First-principles data

| formula | space group | system | method | remark | result |
|---|---|---|---|---|---|
| chalcopyrite In0.5Ga0.5P | - | interstitial P (P_i), growth conditions most conducive to defect formation | r²SCAN with HSE06 band edges | - | formation energy with Fermi level in mid gap 3.21 eV |
| HoRu2SiC | Cmcm | - | DFT (r2SCAN) | - | permittivity at 633 nm (ε1) 3.6; permittivity at 633 nm (ε2) 19 |
| AgCuSn2S4 | Fmm2 | - | DFT (r2SCAN) | - | field gradient Vzz (Sn) 3.86 ×10²¹ V/m²; field gradient's asymmetry (Sn) 0.88 |
| BaAgF5 | P-1 | - | r²SCAN+SOC | The undoped crystal's own electrons and holes change the coefficient by 10 μV/K or more up to 10¹⁸ per cm³ at 900 K, and the second set's often at heavier doping and lower temperature too. Those values hang on the gap, and on giving electrons and holes the same relaxation time. r2SCAN usually makes a gap too narrow. HSE06 gives these bands a gap of 2.98 eV | undoped conductivity over relaxation time (best conducting, 900 K) 0.0034 ×10¹⁸ per Ω m s; undoped conductivity over relaxation time (second, 900 K) 0.00059 ×10¹⁸ per Ω m s; undoped conductivity over relaxation time (third, 900 K) 0.00032 ×10¹⁸ per Ω m s |
| C4H4MnN8O2 | P21/c | - | r²SCAN+rVV10 | - | electrons per atom (filled shells, N 2p) 3.0; band centre from the valence band top (filled shells, N 2p) -5.94 eV; electrons per atom (filled shells, H 1s) 0.6; band centre from the valence band top (filled shells, H 1s) -7.87 eV |
| PrTiGe | P4/nmm | - | DFT (r2SCAN) | - | reflectance (450 nm) 46 %; reflectance (550 nm) 46 %; reflectance (633 nm) 46 %; reflectance (650 nm) 46 % |
| SrInAl | Pnma | - | DFT (r2SCAN) | - | volume 27.3 Å³/atom |
| NiP2 | Pnnm | - | DFT (PBEsol) | - | net magnetic moment 0.00 μB/atom |
| ordered Ba2AuAs0.5P0.5 | P2/m | - | r²SCAN+rVV10 | - | rms displacement along one axis at 0 K (Ba) 0.042 Å; rms displacement along one axis at 0 K (Au) 0.045 Å; rms displacement along one axis at 0 K (As) 0.049 Å; rms displacement along one axis at 0 K (P) 0.059 Å |
| half-Heusler GdPtBi | - | - | r²SCAN+rVV10 | - | sizes of spin moments (with spin-orbit coupling, Gd) 7.02 μB |
| Tl2HfBr4Cl2 | C2/m | - | r²SCAN+rVV10 | - | nearest neighbours (Hf–Cl) 2.43 Å; nearest neighbours (Hf–Br) 2.61 Å; nearest neighbours (Tl–Cl) 3.25 Å |
| WFe3Ir4 | C2/m | - | DFT (r2SCAN) | - | volume 13.7 Å³/atom |